First-principles data

Calculations on SrSiO3 (Pna21, no. 33) (at 300 K) with DFT-r2SCAN yield a lattice thermal conductivity within one 100 nm grain (a) of 2.9 W/(m K), a lattice thermal conductivity within one 100 nm grain (b) of 1.7 W/(m K) and a lattice thermal conductivity within one 100 nm grain (c) of 3.4 W/(m K).

Calculations on Mg2Sn3O8 (C2/m, no. 12) (at 600 K) with DFT-r2SCAN yield a lattice thermal conductivity within one 100 nm grain (a) of 2.4 W/(m K), a lattice thermal conductivity within one 100 nm grain (b) of 4.5 W/(m K) and a lattice thermal conductivity within one 100 nm grain (c) of 5.3 W/(m K).

With r²SCAN+U, we obtain for Mg2NiO3 (P-3m1, no. 164) (at 300 K) a lattice thermal conductivity within one 100 nm grain (a) of 18 W/(m K), a lattice thermal conductivity within one 100 nm grain (b) of 18 W/(m K) and a lattice thermal conductivity within one 100 nm grain (c) of 9.1 W/(m K).

Calculations on MnTe6O13 (R-3) (at 300 K) with r²SCAN+U yield a lattice thermal conductivity within one 100 nm grain (a) of 1.3 W/(m K), a lattice thermal conductivity within one 100 nm grain (b) of 1.3 W/(m K) and a lattice thermal conductivity within one 100 nm grain (c) of 0.98 W/(m K).

Calculations on AgSnO(PO4) (C2/c) (at 300 K) with DFT-r2SCAN yield a lattice thermal conductivity within one 100 nm grain (a) of 1.9 W/(m K), a lattice thermal conductivity within one 100 nm grain (b) of 2.1 W/(m K) and a lattice thermal conductivity within one 100 nm grain (c) of 2.1 W/(m K).

Calculations on BiPtSbO6 (P-31c) (at 300 K) with DFT-r2SCAN yield a lattice thermal conductivity within one 100 nm grain (a) of 5.9 W/(m K), a lattice thermal conductivity within one 100 nm grain (b) of 5.9 W/(m K) and a lattice thermal conductivity within one 100 nm grain (c) of 4.3 W/(m K).

Calculations on RbPrTe4 (P4/nbm) (at 300 K) with r²SCAN+rVV10 yield a lattice thermal conductivity within one 100 nm grain (a) of 1.2 W/(m K), a lattice thermal conductivity within one 100 nm grain (b) of 1.2 W/(m K) and a lattice thermal conductivity within one 100 nm grain (c) of 0.45 W/(m K).

With DFT-r2SCAN, we obtain for 2H-LiNbS2 (P63/mmc) (at 300 K) a lattice thermal conductivity within one 100 nm grain (a) of 13 W/(m K), a lattice thermal conductivity within one 100 nm grain (b) of 13 W/(m K) and a lattice thermal conductivity within one 100 nm grain (c) of 1.9 W/(m K).